DFT results

When SrCaSn in Pnma is calculated with PET-MAD-S 1.6 (machine-learned potential), the ΔE<sub>f</sub> is -0.8 eV atom⁻¹.
We ran r2SCAN on orthorhombic Ba<sub>3</sub>Au<sub>4</sub>Ga<sub>4</sub> in Immm and found that its ΔE<sub>f</sub> is -0.7 eV atom⁻¹.
We ran AM05 on monoclinic Ge<sub>3</sub>Si<sub>11</sub> in Cm (remark: doubtful: it includes the strain energy of another functional's geometry) and found that its ΔE<sub>f</sub> is 0.0 eV atom⁻¹.
We ran PBEsol on hexagonal Ti<sub>4</sub>N<sub>2</sub>AsSb in P-6m2 and found that its ΔE<sub>f</sub> is -1.3 eV atom⁻¹.
We ran r2SCAN on monoclinic Nb<sub>6</sub>FeRu<sub>5</sub> in C2/m and found that its ΔE<sub>f</sub> is -0.2 eV atom⁻¹.
In experiments on BeB2 (phase not stated), the formation enthalpy is -15.5 kcal/mol (298 K). We ran r2SCAN on BeB2 in Cmcm and found that its ΔE<sub>f</sub> is -0.1 eV atom⁻¹.
We ran PET-OMAD-S (machine-learned potential) on hexagonal TiPtSi in P-62m and found that its ΔE<sub>f</sub> is -1.0 eV atom⁻¹.
When In2BAs3 in I4/mmm is calculated with PBEsol, the ΔE<sub>f</sub> is 0.4 eV atom⁻¹.
We ran WC on triclinic BaCl<sub>4</sub> in P-1 (remark: doubtful: it includes the strain energy of another functional's geometry) and found that its ΔE<sub>f</sub> is -1.6 eV atom⁻¹.
We ran PBEsol on rhombohedral LaFeAl<sub>2</sub>O<sub>6</sub> in R3 (remark: not the ground state) and found that its ΔE<sub>f</sub> is -2.7 eV atom⁻¹.
When rhombohedral Sc<sub>4</sub>In<sub>4</sub>Te<sub>7</sub>Se in R3m is calculated with PBEsol, the ΔE<sub>f</sub> is -0.9 eV atom⁻¹.
We ran PBEsol on tetragonal CaScAs in I4/mmm and found that its ΔE<sub>f</sub> is -1.0 eV atom⁻¹.
When tetragonal BaCuSeF in P4/nmm is calculated with r2SCAN+D4, the ΔE<sub>f</sub> is -2.3 eV atom⁻¹.
We ran r2SCAN on hexagonal LaYMg<sub>6</sub> in P-6m2 and found that its ΔE<sub>f</sub> is -0.1 eV atom⁻¹.
We ran r2SCAN on MgHf2CoNi2Sb3 in Cm and found that its ΔE<sub>f</sub> is -0.7 eV atom⁻¹.
We ran r2SCAN on Be2Al2CSe2S in Pmm2 and found that its ΔE<sub>f</sub> is -0.8 eV atom⁻¹.